At the HSE level, LaCm$_{4}$N$_{5}$ [I4] shows a computed E$_{g}$ (one spin channel) of 1.78 eV.
According to HSE, Li$_{3}$Mn$_{2}$Se$_{6}$Zr [C2/m] has a computed E$_{g}$ (one spin channel) of 1.91 eV.
According to HSE, NaMg3(CO3)4 [R32] has a computed E$_{g}$ (one spin channel) of 7.50 eV.
According to HSE, KRa4F10 [I4/m] has a computed E$_{g}$ (one spin channel) of 8.21 eV.
According to HSE, AmEu$_{2}$MoO$_{6}$ [P-1] has a computed E$_{g}$ (one spin channel) of 4.78 eV.
According to HSE, InNi$_{4}$Se$_{8}$ [F-43m] has a computed E$_{g}$ (one spin channel) of 1.43 eV.
According to HSE, BaC$_{2}$O$_{6}$Rb [C2/c] has a computed E$_{g}$ (one spin channel) of 7.07 eV.
At the HSE level, F$_{10}$OSr$_{2}$V$_{2}$ [Cmce] shows a computed E$_{g}$ (one spin channel) of 6.65 eV.